Calculated properties

[r2SCAN] cesium sodium vanadium fluoride (Cs2NaVF6) [R-3m, #166]: volume of the unit cell (hexagonal axes) = 1031 Å³, number of atoms in the cell = 60
[r2SCAN+U] tausonite (SrTiO3): unit-cell volume = 59.80 Å³, number of atoms in the cell = 5
[PBEsol] Mn-Ga compound MnGa4 [Im-3m, #229]: unit cell volume (10 atoms) = 168.1 Å³
[PET-OMat-S+D3(BJ) (machine-learned potential)] Ac2SH4 [R-3m, #166]: unit-cell volume (hexagonal axes, 21 atoms) = 322.7 Å³